| compound | symmetry | case | method | remark | result |
|---|---|---|---|---|---|
| GaAl$_{4}$As$_{2}$Sb$_{3}$ | I$\bar{4}$m2, No. 119 | - | PBEsol | - | hole effective mass m$_{h}$* harmonically averaged over directions 0.165 mₑ; Voigt–Reuss–Hill shear modulus 32.12 GPa; Young's modulus (Voigt–Reuss–Hill average) 81.59 GPa; C$_{11}$ 108.5 GPa; C$_{12}$ 25.01 GPa |
| hexagonal SrPd3CuB | P6/mmm | neutral Cu-site vacancy, periodic cell with 36 atoms | BEEF-vdW | - | density of electronic states g(E) within roughly 0.4 eV on either side of the Fermi level 0.303 states/eV per atom |
| Pd-Al-Sn compound PdAlSn | F$\bar{4}$3m, No. 216 | - | PET-OMAD-S (machine-learned potential) | without LO-TO splitting | highest optical phonon frequency at Γ 214 cm^-1 |
| monoclinic WP$_{2}$ | - | Br-for-P substitution (6-fold site), 1 of 24 replaced | HLE17 | - | density of electronic states g(E) within roughly 0.4 eV on either side of the Fermi level 0.393 states/eV per atom |
| copper germanide Cu$_{5}$Ge | R32, No. 155 | - | HSEsol | - | theoretical E$_{gap}$ 0.00 eV |
| zirconium vanadium arsenide ZrVAs | I4/mmm, No. 139 | - | r2SCAN with spin–orbit coupling | - | m$_{orb}$(V) for M ∥ c -0.017 μB; orbital contribution to the V magnetic moment with spins oriented along the a axis -0.013 μB |
| Cr-Pd-Pt compound CrPd$_{4}$Pt | Pmmm, No. 47 | - | r2SCAN | - | formation energy from the elements -0.10 eV/atom |
| β-Co$_{2}$As$_{2}$O$_{7}$ | C2/m, No. 12 | under 15 GPa pressure | mBJ | - | magnetization M 0.55 μ_B/atom |